{"compound": "Ca6In2NSe", "space_group": "Fm-3m, no. 225", "method": "r2SCAN+rVV10", "calculated band gap [eV]": 0.29}